Computed values

Ba4As2Se [Pnma] | r²SCAN | volume of the unit cell (Z = 4) 1079 Å³
Fe9LaSi4 [I4/mcm] | r²SCAN | volume of the unit cell 757.1 Å³ | number of formula units Z 4
Ruddlesden-Popper strontium orthotitanate [I4/mmm] | r²SCAN | volume of the unit cell (14 atoms) 190.3 Å³
Ni7RuSi4 [P-3m1] | GGA-PBE | volume of the unit cell (12 atoms) 135.6 Å³ | volume per atom 11.30 Å³
AgCaBa [I4mm] | r²SCAN | volume of the unit cell (Z = 2) 220.2 Å³
Ga2Ge2O7 [Fd-3m] | r²SCAN | volume of the unit cell 841.1 Å³ | number of formula units Z 8 | volume per atom 9.559 Å³
FeMnN2 [P-4m2] | r²SCAN | volume of the unit cell (Z = 1) 43.16 Å³ | volume per atom 10.79 Å³
stishovite (silica) | DFT-LDA | volume of the unit cell (6 atoms) 46.31 Å³
PbB2Se4 [I422] | r²SCAN | volume of the unit cell (14 atoms) 312.8 Å³
YNiNbO5 [Pbam] | r2SCAN+U | volume of the unit cell (32 atoms) 381.8 Å³
RuHCl5 [C2/c] | r2SCAN+rVV10 | volume of the unit cell (28 atoms) 587.7 Å³
NH4FeF4 [I-4c2] | r²SCAN | volume of the unit cell (40 atoms) 362.8 Å³